Task: estimate the r2SCAN+U result for K3Ba2NpO6 (C2/m, #12).
Answer: n(Np 5f) per atom summed over filled states 3.6, neptunium 5f band centre (filled states only, valence band top at zero) -1.60 eV, n(O 2p) per atom summed over filled states 5.0 and oxygen 2p band centre (filled states only, valence band top at zero) -2.56 eV

Q: What does DFT (r2SCAN) give for Zr2NbGe2 (P4/mbm)?
A: The n(Zr 4d) per atom summed over filled states is 3.1, the DOS-weighted average of E − EF over occupied Zr 4d states is -2.05 eV, the n(Nb 4d) per atom summed over filled states is 4.3, the DOS-weighted average of E − EF over occupied Nb 4d states is -1.54 eV, the n(Ge 4s) per atom summed over filled states is 1.3 and the DOS-weighted average of E − EF over occupied Ge 4s states is -9.20 eV.